DFT results

We ran r2SCAN on Ca3SrSb2O in #44 and found that its maximum longitudinal thickness-mode coupling k_t² is 14.5 %, its maximum d_33 over all orientations is 25.6 pC/N, its highest longitudinal piezoelectric stress constant is 1.28 C/m2, its maximum longitudinal piezoelectric voltage coefficient is 135.6 mV m/N, its hydrostatic piezoelectric charge coefficient is 14.1 pC/N and its largest shear piezoelectric strain coefficient in any orientation is 27.1 pC/N.